Calculated properties

formula  symmetry  functional  energy to lift an f electron into the empty bands, in the Hubbard-I limit [eV]
hexagonal Sm5CuPb3  P63/mcm, No. 193  DFT (PBEsol)  5.4